formula & symmetry & method & formation enthalpy [eV per atom] \\
\hline
Fr$_{2}$H$_{2}$Po & C2/c & r2SCAN+rVV10 & -0.64 \\